Simulation summary

optPBE-vdW predicts that Al1 In3 (Cmmm) has a conventional cell volume (8 atoms) of 206.3 Å³ and a volume per atom of 25.79 Å³.
DFT-PBEsol predicts that Hf2 O1 Ti2 (P-3m1) has a unit cell volume of 80.34 Å³, a number of formula units Z of 1 and a volume per atom of 16.07 Å³.
DFT-r2SCAN predicts that Ca1 Ga5 Pd3 (Cmcm) has a volume of the unit cell of 657.7 Å³ and a number of atoms in the cell of 36.
DFT-r2SCAN gives Al1 Si1 (Pmma) a unit cell volume (Z = 20) of 726.0 Å³.
vdW-DF-cx gives alpha-hafnium metal a unit cell volume (2 atoms) of 43.52 Å³.
DFT-PBEsol predicts that Ge3 Si1 Sn2 (Imm2) has a unit cell volume (12 atoms) of 312.6 Å³ and a volume per atom of 26.05 Å³.
DFT-r2SCAN predicts that Cu1 Si1 Th1 (P-6m2) has a cell volume V of 60.57 Å³ and a number of formula units Z of 1.
PBE+D3(BJ) predicts that Hf3 S3 Se5 Ti1 (P3m1) has a unit-cell volume of 268.7 Å³, a number of atoms in the cell of 12 and a volume per atom of 22.39 Å³.
DFT-r2SCAN predicts that Li11Nb12O36 (P1) has a volume of the conventional unit cell of 637.8 Å³ and a number of atoms in the cell of 59.
HSEsol predicts that Mg2IrH5 (P4/nmm) has a cell volume V of 141.8 Å³, a number of formula units Z of 2 and a volume per atom of 8.860 Å³.
PET-OMat-S+D3(BJ) (machine-learned potential) gives S5 Te1 W3 (Cm) a volume of the unit cell (Z = 2) of 342.0 Å³.
MACE-MPA-0 (machine-learned potential) predicts that O6 Ru1 Sr2 Zr1 (I4/m) has a cell volume of 269.6 Å³ and a number of formula units Z of 2.
DFT-r2SCAN predicts that double perovskite Sr₂MgOsO₆ has a volume of the conventional unit cell of 244.2 Å³ and a number of atoms in the cell of 20.
r²SCAN+rVV10 predicts that As1 Ga3 Te3 (Pmn2₁) has a unit cell volume (Z = 2) of 398.7 Å³ and a volume per atom of 28.48 Å³.
DFT-r2SCAN gives As1 Bi2 La8 P3 Te2 (C2/m) a cell volume V of 1015 Å³, a number of atoms in the cell of 32 and a volume per atom of 31.72 Å³.
DFT-r2SCAN gives Au3 Ni1 Sc4 (P4/mmm) a unit cell volume (8 atoms) of 147.5 Å³ and a volume per atom of 18.44 Å³.